Simulation summary

Within r²SCAN, CuAl₂ with 3 of 8 Cu atoms replaced by Co and 2 of 16 Al atoms by Sb (remark: it fails the test of stability) is found to have a relative volume of formation of -4.40 %, a formation enthalpy of -0.162 eV/atom and an energy relative to competing phases of 0.16 eV/atom.
intermetallic SrPt₂Bi₄ in P4₂/mnm, no. 136 was studied in r2SCAN+rVV10, where its E above hull equals 106 meV atom⁻¹, its crystal binding energy relative to isolated atoms equals 3.89 eV per atom, its total density of states (TDOS) at EF equals 0.47 per eV per atom, its γ_bare equals 7.77 mJ/(mol K²), its ρ_calc equals 11.63 g cm⁻³ and its spin-orbit-corrected formation energy per atom equals -0.328 eV per atom.